Computed values

When TiCu3In4 [P4/mmm] is calculated with DFT-PBEsol, the lowest optical phonon frequency at Γ (imaginary shown as negative) is 52.38 cm⁻¹.

We ran r²SCAN+D3(BJ) on 1T-TiSe2 [P-3m1] and found that its lowest optical phonon frequency at Γ (imaginary shown as negative) is 145.1 cm⁻¹.